Calculated properties

Within DFT (r2SCAN), the (11-4) facet of monoclinic Cu10Hg3Zn2Sn5S20 in C2, monoclinic (Hg3Zn2Sn5S10-terminated, with Cu10S10 beneath) is found to have a work function φ of 5.26 eV. Within DFT-PBEsol, the (100) surface of Au5Ag4 in I4/mmm (4.3 Å film) is found to have a work function φ of 4.95 eV. A sheet of TaFeTe2 in P3m1 (2 layers) was studied in r²SCAN+rVV10, where its work function φ equals 4.40 eV. The (110) facet of cubic Laves phase UMn2 (Mn-terminated, with UMn beneath) was studied in DFT (r2SCAN), where its work function φ equals 3.82 eV.